Simulation summary

orthorhombic ordered Hf0.5Zr0.25Ti0.25GeO4 in Pmm2 by hybrid DFT (HSE06) → mean separation ⟨d⟩ between zirconium and its 6 closest neighbors 2.062 Å